First-principles data

With DFT (PBEsol), we obtain for cubic Mg2Si a lowest optical phonon frequency at Γ (imaginary shown as negative) of 260.8 cm-1, an average κL at 300 K of 11.06 W/m·K and an average lattice thermal conductivity of the isotopically pure crystal at 300 K of 11.78 W/m·K. In experiments on it, the thermal conductivity is 7.9 W/(m K) (antifluorite, lattice part).

With r²SCAN+rVV10, we obtain for F-43m CdS(110) on I-43m Li3NbO4(110) a work of separation W_sep of 0.54 J/m^2, a closest atomic contact across the interface of 2.23 Å and an interface dipole of 0.84 eV.